Calculated properties

Ge4Te3Se [R3m] was studied in r²SCAN+rVV10, where its bulk modulus equals 38 GPa.
Within r2SCAN, Zr4CoAg [P4/mmm] (remark: the magnetic order is undecided) is found to have a largest atomic moment of 1.54 μB, a magnetisation of 0.00 T, a size of the spin polarisation at Fermi level of 0.00 % and a lead of parallel spins over the best other order of -3 meV per magnetic atom.
Within SOGGA, Al4PAs2Sb [R3m] (+1% uniaxial strain along [0001]) is found to have a volume of 23.7 Å³/atom.
C12H18Cl2N2O2 [P-1] was studied in HSE06, where its calculated band gap equals 3.98 eV.
WNbCN [Pmma] was studied in OFR2, where its formation energy equals -0.57 eV/atom.
Within r2SCAN, Na2LuMoO4(PO4) [Ibca] is found to have a gap slope with pressure of 13.5 meV/GPa, a calculated gap slope with log volume of -0.89 eV, a calculated least direct gap slope with log volume of -0.89 eV and a hydrostatic bulk modulus of 65.6 GPa.
Within r2SCAN, the lanthanum platinum silicide La2Pt6Si [C2/m] is found to have a states at the Fermi level of 0.38 per eV per atom.
Holes in potassium palladium hydride K2PdH4 [I4/mmm] was studied in HSE06 + spin-orbit coupling (remark: The holes are so heavy that they may hop rather than move in bands, which the calculation assumes), where its Seebeck coefficient at 600 K (doping 1e+18 per cm³) equals 832 μV/K, its Seebeck coefficient at 600 K (doping 1e+19 per cm³) equals 634 μV/K, its Seebeck coefficient at 600 K (doping 1e+20 per cm³) equals 435 μV/K and its Seebeck coefficient at 600 K (doping 1e+21 per cm³) equals 236 μV/K.